DFT results

With r²SCAN-L, we obtain for MgAl₂HfO₆ (R3) a unit-cell volume (hexagonal axes, Z = 3) of 290.5 Å³. With HSE06, we obtain for Zn2Ge2P2SbAs (P1) a unit-cell volume of 181.5 Å³ and a number of formula units Z of 1. Calculations on ZnGa₂Se₃S (Cm) with PBEsol yield a unit-cell volume of 316.4 Å³ and a number of formula units Z of 2. With r²SCAN, we obtain for Ca₂Th₃Ge₃C (P6₃/mcm) a unit-cell volume (Z = 2) of 439.4 Å³ and a volume per atom of 24.41 Å³. Calculations on Cs₂CdGeCl₆ (Fm-3m) with r²SCAN+rVV10 yield a unit-cell volume of 1148 Å³ and a number of formula units Z of 4. Calculations on YBC (C2/m) with r²SCAN+rVV10 yield a unit-cell volume of 169.8 Å³ and a number of atoms in the cell of 12. With HSE06, we obtain for Y₂PdCu₃Ga₄ (P-4m2) a unit-cell volume (Z = 1) of 174.2 Å³ and a volume per atom of 17.42 Å³. Calculations on Tl₃OBr (Pmma) with r²SCAN+rVV10 yield a unit-cell volume of 265.4 Å³ and a number of atoms in the cell of 10. Calculations on Pb₂LaTaO₆ (P4/mmm) with PBE yield a unit-cell volume of 165.5 Å³ and a number of atoms in the cell of 10. Calculations on Na3Sr3AlP4 (P63mc) with r²SCAN+rVV10 yield a unit-cell volume (Z = 2) of 557.0 Å³. Calculations on rhombohedral Bi2Te3 (R-3m) with CHGNet 0.3.0+D3(BJ) (machine-learned potential) yield a unit-cell volume (hexagonal axes, Z = 3) of 502.7 Å³. Calculations on Rh₂₁NiPt₂ (Immm) with r²SCAN yield a unit-cell volume (48 atoms) of 660.1 Å³ and a volume per atom of 13.75 Å³. With PBEsol, we obtain for KLiZnS₂ (I-4m2) a unit-cell volume of 199.7 Å³, a number of formula units Z of 2 and a volume per atom of 19.97 Å³. With MACE-MPA-0 (machine-learned potential), we obtain for TiV₂NbSi₈ (Pmm2) a unit-cell volume (Z = 1) of 164.5 Å³. Calculations on NpNi₂Si₂ (I4/mmm) with PBEsol yield a unit-cell volume of 143.5 Å³, a number of atoms in the cell of 10 and a volume per atom of 14.35 Å³. Calculations on ZrRuCoP₂ (I-4m2) with MS1 yield a unit-cell volume (10 atoms) of 135.1 Å³. With PET-OMat-S (machine-learned potential), we obtain for CuAu-ordered Ga2SbAs (P-4m2) a unit-cell volume of 107.5 Å³ and a number of atoms in the cell of 4. Calculations on CuBiTeSe (Pmc2₁) with revPBE yield a unit-cell volume of 248.8 Å³, a number of atoms in the cell of 8 and a volume per atom of 31.10 Å³. Calculations on CdCu₂O₃ (Pmmn) with HSE06 yield a unit-cell volume of 143.6 Å³ and a number of formula units Z of 2. With r²SCAN, we obtain for Ca7SnN6 (Ibam) a unit-cell volume (Z = 4) of 943.6 Å³. Calculations on CuAl₃ (Pm-3m) with WC yield a unit-cell volume of 58.84 Å³ and a number of formula units Z of 1. Calculations on Ba₈PdAu₄ (R-3m) with r²SCAN yield a unit-cell volume (hexagonal axes, 39 atoms) of 1747 Å³ and a volume per atom of 44.80 Å³. With r²SCAN, we obtain for Sc₈CTe₃Se₃ (R-3m) a unit-cell volume (hexagonal axes, Z = 3) of 1049 Å³. With r²SCAN, we obtain for La₃Pt₃Ni (Imm2) a unit-cell volume (14 atoms) of 329.9 Å³.